With r²SCAN, we obtain for Sc$_4$RuIr$_3$ (space group Im-3m, No. 229) a cell volume V of 263.2 Å³, a number of formula units Z of 2 and a volume per atom of 16.45 Å³.
With r²SCAN, we obtain for GdHfOs4 (space group F-43m) a unit cell volume of 415.4 Å³ and a number of formula units Z of 4.
With r²SCAN+U, we obtain for cobalt(III) phosphate (CoPO$_4$) (space group Cc, No. 9) a cell volume V (Z = 4) of 371.5 Å³ and a volume per atom of 15.48 Å³.
With PET-OMAD-S (machine-learned potential), we obtain for Li3Ba2TaN4 (space group C2/c) a cell volume V of 603.2 Å³ and a number of formula units Z of 4.
With PET-OMat-S (machine-learned potential), we obtain for Hf2ZrTi2N5 (space group Imm2) a unit cell volume of 220.4 Å³ and a number of formula units Z of 2.
Calculations on Na$_2$RhTeO$_6$ (space group R3, No. 146) with r²SCAN yield a unit-cell volume (hexagonal axes) of 375.6 Å³ and a number of formula units Z of 3.
Calculations on cobalt sulfarsenide (CoAsS) (space group P2$_1$/c, No. 14) with PET-OMat-S (machine-learned potential) yield a conventional cell volume of 179.5 Å³ and a number of formula units Z of 4.
Calculations on Y2Cr2C3 (space group C2/m) with PET-OMat-S (machine-learned potential) yield a unit cell volume (Z = 2) of 188.0 Å³.
With WC, we obtain for Cd$_8$S$_5$Se$_3$ (space group P3m1, No. 156) a volume of the unit cell of 411.0 Å³ and a number of atoms in the cell of 16.
With PET-OMAD-S (machine-learned potential), we obtain for Zr$_2$In (space group P6$_3$/mmc, No. 194) a unit-cell volume (6 atoms) of 129.6 Å³.
Calculations on YZr2Te3 (space group P-62m) with r²SCAN+rVV10 yield a conventional cell volume of 153.6 Å³ and a number of atoms in the cell of 6.
Calculations on Sr$_2$IrRuFe$_2$Si$_4$ (space group C222, No. 21) with HSE06 (remark: doubtful) yield a volume of the conventional unit cell of 355.4 Å³, a number of atoms in the cell of 20 and a volume per atom of 17.77 Å³.
With PBEsol, we obtain for LaScCuSi$_2$ (space group I-4m2, No. 119) a unit cell volume of 192.8 Å³ and a number of atoms in the cell of 10.
Calculations on Pb$_3$BiV$_3$O$_{12}$ (space group Cc, No. 9) with B3LYP yield a cell volume V of 1346 Å³ and a number of formula units Z of 4.
Calculations on NbFeAs (space group F-43m, No. 216) with PBEsol yield a conventional cell volume of 178.8 Å³ and a number of atoms in the cell of 12.
With LDA, we obtain for CsNa$_2$As (space group R3m, No. 160) a volume of the conventional unit cell (hexagonal axes) of 406.6 Å³, a number of atoms in the cell of 12 and a volume per atom of 33.89 Å³.
With r²SCAN, we obtain for MgPb$_7$Se$_7$S (space group Cm, No. 8) a unit-cell volume of 898.6 Å³, a number of formula units Z of 2 and a volume per atom of 28.08 Å³.
Calculations on Li$_2$AgSb (space group F-43m, No. 216) with r²SCAN yield a cell volume (Z = 4) of 289.4 Å³ and a volume per atom of 18.09 Å³.
Calculations on B2 TiZn with revPBE yield a cell volume of 31.53 Å³ and a number of formula units Z of 1.
With r²SCAN+rVV10, we obtain for InAlSi2Se4S2 (space group C2) a cell volume V of 458.2 Å³ and a number of formula units Z of 2.
Calculations on AuCuAl$_2$O$_4$ (space group P-6m2, No. 187) with LDA+U yield a cell volume of 82.23 Å³, a number of formula units Z of 1 and a volume per atom of 10.28 Å³.
With PET-OMat-S (machine-learned potential), we obtain for CoAu$_3$Cu$_2$Sn$_6$ (space group C2/m, No. 12) a cell volume of 504.0 Å³, a number of formula units Z of 2 and a volume per atom of 21.00 Å³.
With HSE06, we obtain for LuInPbCl6 (space group P312) a conventional cell volume of 308.7 Å³, a number of atoms in the cell of 9 and a volume per atom of 34.30 Å³.
Calculations on BaFe$_2$GeSe$_6$ (space group P4/mbm, No. 127) with r²SCAN yield a cell volume V (20 atoms) of 600.8 Å³.
Calculations on Ge$_3$Si (space group C2/m, No. 12) with PBE yield a unit cell volume of 366.0 Å³, a number of atoms in the cell of 16 and a volume per atom of 22.88 Å³.
With PET-MAD-S 1.6 (machine-learned potential), we obtain for Cu3Au-type ScIr$_3$ a unit-cell volume (Z = 1) of 60.46 Å³.
Calculations on Ba$_4$BiInO$_8$ (space group Cmmm, No. 65) with HSE06 yield a cell volume V of 479.6 Å³, a number of formula units Z of 2 and a volume per atom of 17.13 Å³.
Calculations on cadmium manganite (CdMn$_2$O$_4$) (space group Fddd, No. 70) with PBE yield a unit cell volume of 691.6 Å³, a number of formula units Z of 8 and a volume per atom of 12.35 Å³.
Calculations on skutterudite rhodium triantimonide with OFR2 yield a unit cell volume (Z = 8) of 792.3 Å³.
With r²SCAN, we obtain for CaLa$_3$H$_{11}$ (space group Pm-3m, No. 221) a cell volume V of 173.1 Å³ and a number of formula units Z of 1.
With PBE, we obtain for Co (space group Fm-3m) a unit cell volume (4 atoms) of 43.40 Å³ and a volume per atom of 10.85 Å³.
Calculations on copper disulfide (CuS$_2$) (space group Pa-3, No. 205) with PBE yield a conventional cell volume of 196.6 Å³ and a number of atoms in the cell of 12.